* intermetallic Zr3Pd4Bi4 (Pm, #6): r2SCAN elastic modulus c44 30.4 GPa, elastic modulus c55 32.5 GPa, elastic modulus c66 36.1 GPa, elastic modulus c15 -1.2 GPa, elastic modulus c25 -16.8 GPa, elastic modulus c35 9.6 GPa
* MgCN2 (R-3m, #166): r2SCAN specific heat capacity at 300 K 1.01 J/(g K)
* luzonite-type In3GaAs4 (P-43m, #215): r2SCAN+rVV10 rms vibrational amplitude of indium along a single axis at T = 0 K 0.041 angstrom, rms vibrational amplitude of gallium along a single axis at T = 0 K 0.045 angstrom, rms vibrational amplitude of arsenic along a single axis at T = 0 K 0.042 angstrom
* CdAs2 (I4122), -2.25% uniaxial strain along [110], other dimensions held: PET-OMat-S (machine-learned potential) frequency of the lowest Γ-point optical mode (negative values denote imaginary frequencies) 44.97 cm^-1
* BiSO3F (P21/m, #11): r2SCAN frequency of the lowest Γ-point optical mode (negative values denote imaginary frequencies) 41.54 cm^-1
* intermetallic Nb12NiGa3 (Pmmm, #47): r2SCAN Nb 4d partial density of states at the Fermi level per eV per Nb atom 1.24, Ni 3d partial density of states at the Fermi level per eV per Ni atom 0.82, Ga 4s partial density of states at the Fermi level per eV per Ga atom 0.039, Ga 4p partial density of states at the Fermi level per eV per Ga atom 0.32
* intermetallic TaCo4Pd (F-43m, #216): r2SCAN enthalpy of formation -0.1 eV per atom
* intermetallic Ni14PtAu (Amm2, #38): r2SCAN density of states at the Fermi level 0.87 per eV per atom
* calcium aluminum hafnium oxide Ca2Al2Hf2O9 (Pbcn, #60), Si on the Al site: r2SCAN with HSE06 band edges zero-phonon line for hole capture in charge state 0 5.74 eV, Franck-Condon shift d_FC for capture of a hole by a center of charge 0 1.26 eV, ⟨ħω⟩ (h⁺ capture, initial q = 0) 66 meV, lower-bound Huang-Rhys factor for capture of a hole by the defect with charge 0 19.1, classical barrier for nonradiative hole capture in charge state 0 4.00 eV, vertical emission energy for radiative hole capture by the 0 state 4.48 eV
* molybdenum iridium phosphide MoIrP (Pnma, #62): r2SCAN Mo 4d partial density of states at the Fermi level per eV per Mo atom 0.31, Ir 5d partial density of states at the Fermi level per eV per Ir atom 0.20, P 3p partial density of states at the Fermi level per eV per P atom 0.031
* Ti6MoWFe4 (I4/mmm): PET-OMat-S (machine-learned potential) enthalpy of formation -0.3 eV per atom
* BiOCl on PtTe2: r2SCAN+rVV10 with HSE06 band edges (remark: unreliable, as it has next to no gap) conduction band step from PtTe2 to BiOCl -0.735 eV
* Al(OH)2At·2H2O (C2/c, #15): r2SCAN+rVV10 F_vib including zero-point energy at 50 K 185 meV atom⁻¹, F_vib including zero-point energy at 100 K 183 meV atom⁻¹, F_vib including zero-point energy at 200 K 174 meV atom⁻¹, F_vib including zero-point energy at 298 K 160 meV atom⁻¹, F_vib including zero-point energy at 600 K 91 meV atom⁻¹, F_vib including zero-point energy at 1000 K -43 meV atom⁻¹
* rock-salt InTe (100) grown on tetragonal WSi2 (001): r2SCAN+rVV10 ideal work of separation (W_sep) 1.16 J m-2, shortest nearest-neighbor distance across the interface 2.61 angstrom, Φ(InTe) − Φ(WSi2) -0.178 eV
* MoRh3Co2 (P-6m2): PET-OMat-S (machine-learned potential) enthalpy of formation 0.0 eV per atom
* intermetallic ThZn4 (I4/mmm, #139): r2SCAN ε_1 at 633 nm -2.6, imaginary part of the dielectric function at 633 nm 21
* CO2 phase III, +1.2% uniaxial strain along [100]: HSE06+D3 cell parameter a 5.649 angstrom, lattice parameter b 4.957 angstrom, unit-cell edge length c 6.540 angstrom, crystallographic density D_x 1.596 g/cm^3, average nearest-neighbor distance 1.162 angstrom, shortest C–neighbor distance in the first coordination shell 1.162 angstrom; vs lab value: unstrained CO2 (cubic, Pa-3): density 1.56 g/cm³ (194 K)
* yttrium iron germanide YFe4Ge2 (P42/mnm, #136), neutral Ge vacancy, Ge-rich: r2SCAN ΔE_f 2.4 eV
* LaNiGa (P21/c), (001) surface, ending in LaGa over Ni: r2SCAN mean of the two principal surface stresses (tension positive) 1.0 N/m
* TaW2B2 (P4/mbm): r2SCAN modulus of elasticity in shear 192 GPa, Young's modulus 481 GPa
* titanium zirconium tungsten nitride TiZrW2N4 (Amm2, #38): SG4 DOS within ~0.2 eV of E_F 0.175 states/eV per atom
* In0.125Al0.875N/AlN on Al0.625Ga0.375N(0001): HSE06 + spin-orbit coupling (remark: this method failed a lab check: barrier for holes) valence band step from AlN to In0.125Al0.875N 0.170 eV
* yttrium gold fluoride Y2Au5F21 (P2/c, #13): r2SCAN V_zz(Y) -5.97 ×10²¹ V/m², (V_xx − V_yy)/V_zz at the Y site 0.27
* gallium tin sulfide Ga4SnS7 (Pc, #7), at 300 K: r2SCAN lattice heat conductivity 1.1 W m-1 K-1, κ_L (isotopically pure) 1.1 W m-1 K-1, polycrystalline lattice thermal conductivity (100 nm grain size) 0.79 W m-1 K-1, phonon thermal diffusivity D_ph 0.69 mm²/s, C_V per unit volume 1.58 MJ/(m³ K), heat-capacity-weighted phonon–phonon linewidth in per cent of frequency 3.2
* Sr3TeS2 (P-3m1): r2SCAN+rVV10 and r2SCAN α_e 1.61, polaronic binding energy of a conduction electron 50 meV, conduction-band polaron mass 0.56 m_e, valence-band Fröhlich constant 2.26, binding energy E_pol of a hole polaron 71 meV, polaron mass for holes 1.4 m_e
* intermetallic Hf2AgZn16 (R3m, #160): r2SCAN Fermi-level density of states g(E_F) in the presence of SOC 0.21 per eV per atom
* AgHg2GaS4 (I-42m), Li on Hg's site: r2SCAN with HSE06 band edges number of unpaired spins in charge state +1 0.00, number of unpaired spins in charge state 0 1, number of unpaired spins in charge state -1 0.00
* Al2SbAs (P-6m2), 1 + 1 superlattice: r2SCAN+D3(BJ) calculated band gap 0.0 eV
* Na2Gd2Sb2Se9 (C2/m, #12): HSE06 calculated band gap 1.2 eV
* intermetallic TiFe2Al (Fm-3m, #225): PBEsol+DMFT maximum dynamically screened moment of a d shell in the paramagnetic state 0.420 μB, largest instantaneous d-shell magnetic moment 1.720 μB, quasi-particle mass in units of the bare band mass 1.507
* HgZnGeS4 (I-4, #82): HSE06+D3 enthalpy of formation -0.5 eV per atom
* hafnium tantalum nitride HfTaN (P3m1, #156): HSE06 calculated energy gap including spin-orbit interaction 0.00 eV